First-principles data

We ran DFT-r2SCAN on the (0001) surface of CsK2ScV2O8 [P-3m1] (remark: may be polar) and found that its surface energy is 0.77 J/m2.

When Sb3Se2Te2(10-1) [C2/m, #12] is calculated with r²SCAN+rVV10, the surface energy is 0.30 J/m2.